DFT results

When an O_i center in γ-Ca2SiO4 (at the chemical potential limit most favorable to the defect) is calculated with r²SCAN with HSE06 band edges, the formation energy for E_F in the middle of the band gap is 1.94 eV.
We ran r²SCAN+rVV10 on BeCdSn2As4 (I-4) (temp. 600 K) and found that its 100 × F_cubic/F_harmonic at classical thermal displacements is 25, its four-phonon share of heat-carrying phonon scattering in per cent is 23 and its percentage of lattice thermal conductivity from wave-like tunnelling is 2.
When MnCrOF2 (Ibca) is calculated with r²SCAN+U, the magnetization M is 0.00 μB per atom.
When AgBeAlO3 (P3m1) (temperature: 300, grain: 20) is calculated with Boltzmann equation in r²SCAN, the average lattice thermal conductivity at room temperature from the Boltzmann transport equation with r2SCAN is 48.66 W/(m K), the lattice contribution to the thermal conductivity along the least conducting axis at room temperature, calculated by solving the BTE with the r²SCAN functional is 24.42 W/(m K), the ratio of largest to smallest principal lattice thermal conductivity at room temperature from the phonon Boltzmann equation at the r²SCAN level is 2.49, the mean ratio of phonon line width to phonon frequency at room temperature (DFT-BTE, r2SCAN) is 0.65 %, the proportion of κ_L due to wave-like phonon tunnelling at room temperature (Boltzmann equation, r2SCAN) is 0.30 % and the isotropically averaged lattice contribution to the thermal conductivity for a crystallite size of 20 nm at room temperature (DFT, r2SCAN) is 16.3 W/(m K).